Calculated properties

Formula & Symmetry & System & Functional & Band gap of the bands used, in HSE06 with spin-orbit coupling [eV] \\
\hline
rhombohedral SnSb$_{2}$Te$_{4}$ & R$\bar{3}$m & temperature: 600, bands: hse06, carriers: holes, doping: 19 & r2SCAN's bands fitted to HSE06's (with spin-orbit coupling) & 0.12 \\